crystal	space group	functional	result
Ge2Sb2Te5	Cm	r2SCAN	unit-cell volume 572.8 Å³; number of formula units Z 2
Li2(BH4)Cl	I41/a	rev-vdW-DF2	unit-cell volume 304.3 Å³; number of formula units Z 4; volume per atom 9.510 Å³
HfGe	Cmcm	r2SCAN	unit-cell volume (8 atoms) 144.9 Å³
Ta2AlC	R-3m	LDA	unit-cell volume (hexagonal axes, 12 atoms) 169.2 Å³
Be2Si2As3P	C2	r2SCAN	unit-cell volume 293.5 Å³; number of formula units Z 2
ordered AlP0.75As0.25	R-3m	r2SCAN	unit-cell volume (hexagonal axes) 397.6 Å³; number of atoms in the cell 24
Mn4GaC2As	P-6m2	r2SCAN	unit-cell volume 91.60 Å³; number of formula units Z 1
simple cubic Sn	-	PBE	unit-cell volume 29.42 Å³; number of atoms in the cell 1
Sr2PtCu	R3m	HSE06	unit-cell volume (hexagonal axes) 392.8 Å³; number of atoms in the cell 12
Hf3CO2	Immm	HSE06	unit-cell volume 144.8 Å³; number of formula units Z 2
BaAlGaPo4	I222	PET-MAD-S 1.6+D3(BJ) (machine-learned potential)	unit-cell volume 522.2 Å³; number of formula units Z 2
TaNbMo2	C2/m	SevenNet-0 (machine-learned potential)	unit-cell volume (8 atoms) 135.9 Å³; volume per atom 16.99 Å³
LiPt	P213	PBE	unit-cell volume 108.5 Å³; number of formula units Z 4
AlN	-	MACE-MPA-0 (machine-learned potential)	unit-cell volume 42.71 Å³; number of formula units Z 2
MoO3	Cm	r2SCAN+rVV10	unit-cell volume 555.6 Å³; number of atoms in the cell 40
PbZrO3	P4mm	PBE	unit-cell volume 74.80 Å³; number of atoms in the cell 5; volume per atom 14.96 Å³
Ta5NbC2N4	Amm2	r2SCAN	unit-cell volume 279.1 Å³; number of formula units Z 2; volume per atom 11.63 Å³
TiCo2Si	Fm-3m	BLYP	unit-cell volume (Z = 4) 197.9 Å³
Y2HfZn3	C2/m	MACE-MPA-0 (machine-learned potential)	unit-cell volume 251.2 Å³; number of formula units Z 2
Tl3La2BiSe6	C2/m	r2SCAN+rVV10	unit-cell volume (Z = 2) 743.0 Å³
Tl4SeS	R-3m	r2SCAN	unit-cell volume (hexagonal axes, 36 atoms) 1176 Å³
LiSr2AgAs2	P-6m2	r2SCAN+D4	unit-cell volume 145.0 Å³; number of formula units Z 1
calcite (CaCO3)	-	r2SCAN+rVV10	unit-cell volume (hexagonal axes, Z = 6) 363.0 Å³
hcp Hf	P63/mmc	PET-OMAD-S (machine-learned potential)	unit-cell volume 43.43 Å³; number of atoms in the cell 2
ScInAlN3	C2/m	LDA	unit-cell volume 254.7 Å³; number of formula units Z 4
NaNbS2	P-6m2	LAK	unit-cell volume 74.04 Å³; number of atoms in the cell 4; volume per atom 18.51 Å³
CsMn2NS	I4mm	r2SCAN+rVV10	unit-cell volume 199.2 Å³; number of atoms in the cell 10
CaGaPO	P3m1	r2SCAN	unit-cell volume (4 atoms) 71.43 Å³
Sr3CaPu2N6	C2/m	r2SCAN	unit-cell volume (24 atoms) 393.6 Å³
NiWSb2	P63/mmc	HSE06	unit-cell volume (Z = 2) 147.1 Å³
RhCo	P4/mmm	PET-OMat-S (machine-learned potential)	unit-cell volume 24.63 Å³; number of formula units Z 1; volume per atom 12.32 Å³
KNi2GeP	Cm	r2SCAN	unit-cell volume 200.2 Å³; number of formula units Z 2; volume per atom 20.02 Å³